Formula	Symmetry	System	Method	E_surf [J/m2]
LaMg2ZnP3	P63/mmc	(10-10) surface, ending in Mg2P (out of Mg2ZnP3) over ZnP2 (out of Mg2ZnP3) and 2 La	r2SCAN	0.76
Bi₃Sb₂Te₂(001)	No. 12	-	r²SCAN+rVV10	0.35